First-principles data

Calculations on the (001) RbMnCl3·2H2O surface [P-1, triclinic] (outermost layer H, subsurface Cl) with r2SCAN+U yield an occupied surface-state energy relative to the VBM of 0.12 eV and a direction-averaged surface stress (tensile positive) of 0.3 N/m.
With r²SCAN, we obtain for NbMn2Rh3 [P-6m2, hexagonal] a mean atomic volume of 14.6 Å3/atom.
Calculations on CdZn5Se2Te4 [P3m1, trigonal] with HSE yield a computed VBM–CBM gap of 1.19 eV.
Calculations on Ag3ZnIn8 [Pm-3m, cubic] with r²SCAN yield a formation enthalpy of -0.05 eV/atom.
Calculations on SrZrO3 [Imma, orthorhombic] with r²SCAN yield a CBM effective mass of 0.66 m_0.
With r²SCAN, we obtain for CaLaPdGa [Amm2] a principal EFG component V_zz at the Ga site of 5.75 ×10²¹ V/m², a quadrupole asymmetry parameter for gallium of 0.79, a magnitude of C_Q(Ga) of 23.8 MHz and a position of the highest-frequency peak in the gallium NQR spectrum of 13.1 MHz.
With HSE, we obtain for the (10-10) surface of K2Mg2Si2O7 [P-31m] (8.8 Å film) a valence band maximum below the vacuum level of 5.03 eV.
With GGA-PBEsol, we obtain for Ga4AlAs3Sb2 [R3m, rhombohedral] ((10-10) plane strained biaxially by +2.4%) a lowest zone-center optical phonon frequency (negative if imaginary) of 36.32 cm-1.
Calculations on WAl4 [Cm, monoclinic] with optB86b-vdW yield a formation enthalpy of -0.15 eV/atom.
With r2SCAN+rVV10, we obtain for Na2TcI8 [C2/m, monoclinic] a hull distance of 82 meV per atom, an E_coh per atom of 2.42 eV/atom, a density of 4.12 g cm⁻³ and a formation energy per atom including spin-orbit coupling of -0.541 eV/atom.
Calculations on Rb2SrO2 [P-3m1, trigonal] with PBEsol+D3 (remark: doubtful: it relaxed to a cell whose proportions differ from the given one's by over 8%) yield a mean atomic volume of 21.7 Å3/atom.
With r2SCAN+rVV10, we obtain for As2S3O12 [P2_1/c, monoclinic] a second-order elastic constant C44 of 7.6 GPa, a second-order elastic constant C55 of 7.1 GPa, a second-order elastic constant C66 of 12.4 GPa, a second-order elastic constant C15 of 18.6 GPa, a second-order elastic constant C25 of 1.2 GPa and a second-order elastic constant C35 of 1.6 GPa.
With r²SCAN, we obtain for La2Dy2Mg2InAl [P-4m2, tetragonal] a bulk modulus B_0 of 49 GPa.
With HSE, we obtain for LiBaSbS3 [Pbam, orthorhombic] a computed minimum vertical gap between the valence and conduction bands of 2.79 eV, a computed band gap in the presence of spin-orbit coupling of 2.70 eV and a computed min. direct gap (incl. SOC) of 2.76 eV.
With r2SCAN + spin-orbit coupling, we obtain for ZrCuSiP [P4/nmm, tetragonal] (remark: The undoped crystal's own electrons and holes change the coefficient by 10 μV/K or more up to 10²¹ per cm³ at 300 K, up to 10²¹ at 600 K and up to 10²¹ at 900 K, and the second set's often at heavier doping and lower temperature too. Those values, of which some even have their sign reversed, hang on the overlap, and on giving electrons and holes the same relaxation time. r2SCAN can close a real gap. HSE06 gives these bands no gap) an undoped electrical conductivity over relaxation time at 300 K of 220 ×10¹⁸ per Ω m s, an undoped electrical conductivity over relaxation time at 600 K of 210 ×10¹⁸ per Ω m s and an undoped electrical conductivity over relaxation time at 900 K of 210 ×10¹⁸ per Ω m s.
Calculations on SrAu4Bi [F-43m, cubic] with r²SCAN yield an ε′(633 nm) of 2.6 and an imaginary part of the relative permittivity at 633 nm of 20.
With r2SCAN shifted to the HSE06 gap, we obtain for AcAgMo2O8 [P-3m1, trigonal] a zero-frequency electronic refractive index of 1.89, an ion-clamped dielectric constant of 3.57, a refractive index at 589 nm of 1.93, a birefringence in the long-wavelength limit of 0.035, a birefringence Δn at 589 nm of 0.030 and an Abbe's number of 30.
Calculations on LaFeN3 [P-1] with r²SCAN yield a shear elastic modulus of 47.9 GPa, a Young's modulus of 126 GPa, a Poisson ratio (ν) of 0.31, a density of 5.94 g cm⁻³, a bulk modulus under hydrostatic loading of 99.0 GPa and an A_U of 2.2.
With r2SCAN+U+rVV10 shifted to the HSE06 gap, we obtain for NH4V(NH3)O(PO4) [P2_1, monoclinic] an energy at which direct absorption first reaches 1 per micrometre of 4.29 eV, a computed absorption onset energy minus bandgap of 0.06 eV, an energy at which direct absorption first reaches 10 per micrometre of 6.02 eV, a direct absorption coefficient at 589 nm of 0.00 per μm and a limiting efficiency of a 0.5-micrometre-thick solar cell based on the direct absorption spectrum of 0.0 %.
With r²SCAN, we obtain for Ba6Ag3Au [P2_1/m, monoclinic] a formation enthalpy of -0.29 eV/atom.
Calculations on the cubic CoAl(110)/cubic Sc2O3(110) interface with r2SCAN+rVV10 yield a minimum distance across the interface d_min of 1.89 Å and an interfacial dipole shift of 2.40 eV.
With r2SCAN+rVV10 with HSE06 band edges, we obtain for hexagonal MoC(10-11) on top of orthorhombic Sb2S3(100) (remark: this method failed a lab check: a barrier's change between two metals on one substrate) an electron barrier height of 0.954 eV and a hole barrier height of 0.831 eV.
Calculations on a (110) film of GaAlGe (about 11 Å thick (on the ordered crystal's own axes), with In for the outermost Al) with MS0 yield a DOS near E_F (about ±0.2 eV) of 0.415 states/eV per atom.
With r2SCAN+rVV10 with HSE06 band edges, we obtain for monoclinic Pt3Si(110) on top of hexagonal GaN(10-10) (remark: this method failed a lab check: a barrier's change between two metals on one substrate) an electron barrier height of 1.62 eV and a hole barrier height of 1.58 eV.